Calculated properties

Calculations on fcc Cu(111) on top of trigonal SnSe2(0001) with r2SCAN+rVV10 yield a minimum distance across the interface d_min of 2.33 Å and an interface dipole Δ of -0.375 eV. Calculations on hexagonal Pt2B(0001) on top of rhombohedral Al2O3(01-12) with r2SCAN+rVV10 yield a minimum distance across the interface d_min of 2.15 Å and an interface dipole Δ of 0.877 eV. With r2SCAN+rVV10, we obtain for rhombohedral Ni3Se2(10-11) on top of hexagonal BaAgSb(0001), fit 2 a minimum distance across the interface d_min of 2.86 Å and an interface dipole Δ of 3.07 eV. With r2SCAN+rVV10, we obtain for hexagonal NiSb(0001) on top of rhombohedral TlErS2(0001) a minimum distance across the interface d_min of 2.29 Å and an interface dipole Δ of 1.89 eV. Calculations on hexagonal Ti5Si3(10-10) on top of α-Bi2Ti4O11(100) with r2SCAN+rVV10 yield a minimum distance across the interface d_min of 1.89 Å and an interface dipole Δ of -0.25 eV. Calculations on cubic ScAs(100) on top of rhombohedral BiFeO3(11-20) with r2SCAN+rVV10 yield a minimum distance across the interface d_min of 2.01 Å and an interface dipole Δ of 0.0441 eV. With r2SCAN+rVV10, we obtain for cubic YSe(100) on top of cubic SrO(100) a minimum distance across the interface d_min of 2.14 Å and an interface dipole Δ of 1.69 eV. Calculations on hexagonal PtSb(10-10) on top of rhombohedral Bi2Se3(0001) with r2SCAN+rVV10 yield a minimum distance across the interface d_min of 3.02 Å and an interface dipole Δ of -0.22 eV. Calculations on fcc Pd(100) on top of tetragonal Pb2ZrTiO6(110) [perovskite (100)] with r2SCAN+rVV10 yield a minimum distance across the interface d_min of 2.13 Å and an interface dipole Δ of 0.784 eV. Calculations on hexagonal WN(0001) on top of zircon-type CaCrO4(100) with r2SCAN+rVV10 yield a minimum distance across the interface d_min of 1.92 Å and an interface dipole Δ of -0.33 eV. Calculations on γ′-Cu3Al(001) on top of rhombohedral Bi2Te2S(0001) with r2SCAN+rVV10 yield a minimum distance across the interface d_min of 2.62 Å. With r2SCAN+rVV10, we obtain for P42/n Nb3Si(100) on Fm-3m SnTe(100) a minimum distance across the interface d_min of 2.64 Å and an interface dipole Δ of -0.37 eV. Calculations on tetragonal Sr3Ti2O7(001) on top of tetragonal Si3Ge(110) [diamond structure (100)] with r2SCAN+rVV10 yield a minimum distance across the interface d_min of 1.68 Å and an interface dipole Δ of -3.86 eV. Calculations on bcc Nb(110) on top of cubic CoAl2O4(110) with r2SCAN+rVV10 yield a minimum distance across the interface d_min of 2.15 Å and an interface dipole Δ of 0.348 eV. Calculations on cubic ZrN(100) on top of ferroelectric orthorhombic ZrO2(100) with r2SCAN+rVV10 yield a minimum distance across the interface d_min of 2.09 Å and an interface dipole Δ of -1.87 eV. Calculations on Fm-3m NbN(100) on I-4 ZnIn2Te4(100) with r2SCAN+rVV10 yield a minimum distance across the interface d_min of 2.82 Å and an interface dipole Δ of -2.30 eV.